r²SCAN predicts that hexagonal Gd₃(SeO₃)₄F (space group P6₃mc, no. 186) has a mean net atomic charge of Gd from Bader analysis of 2.30 e, a mean net atomic charge of Se from Bader analysis of 2.08 e, a mean net atomic charge of O from Bader analysis of -1.20 e and a mean net atomic charge of F from Bader analysis of -0.81 e.

r²SCAN+U+rVV10 gives trigonal K₃InCr₂Cl₉ (space group P-3m1, no. 164) a mean net atomic charge of K from Bader analysis of 0.90 e, a mean net atomic charge of In from Bader analysis of 1.39 e, a mean net atomic charge of Cr from Bader analysis of 1.34 e and a mean net atomic charge of Cl from Bader analysis of -0.75 e.

r²SCAN predicts that rhombohedral WAl₅ (space group R-3c, no. 167) has a mean net atomic charge of Al from Bader analysis of 0.76 e.

r²SCAN+rVV10 predicts that monoclinic La₆As₃TeS₂ (space group C2/m, no. 12) has a mean net atomic charge of La from Bader analysis of 1.61 e, a mean net atomic charge of As from Bader analysis of -1.78 e, a mean net atomic charge of Te from Bader analysis of -1.35 e and a mean net atomic charge of S from Bader analysis of -1.50 e.

r²SCAN+U+rVV10 predicts that orthorhombic molybdenum(V) fluoride (space group Pbcm, no. 57) has a mean net atomic charge of Mo from Bader analysis of 2.98 e and a mean net atomic charge of F from Bader analysis of -0.60 e.

r²SCAN gives Sc2Nb4Ga3C3 (space group C2/c) a mean net atomic charge of Sc from Bader analysis of 1.60 e, a mean net atomic charge of Nb from Bader analysis of 1.29 e, a mean net atomic charge of Ga from Bader analysis of -0.85 e and a mean net atomic charge of C from Bader analysis of -1.93 e.

r²SCAN+rVV10 predicts that triclinic C₁₂H₁₇Cl₃N₂Pd (space group P-1, no. 2) has a mean net atomic charge of N from Bader analysis of -1.12 e, a mean net atomic charge of H from Bader analysis of 0.06 e, a mean net atomic charge of Pd from Bader analysis of 0.70 e, a mean net atomic charge of C from Bader analysis of 0.15 e and a mean net atomic charge of Cl from Bader analysis of -0.47 e.

r²SCAN+rVV10 predicts that tetragonal AuAl₅Te₈ (space group P-42m, no. 111) has a mean net atomic charge of Au from Bader analysis of -0.27 e, a mean net atomic charge of Al from Bader analysis of 1.96 e and a mean net atomic charge of Te from Bader analysis of -1.19 e.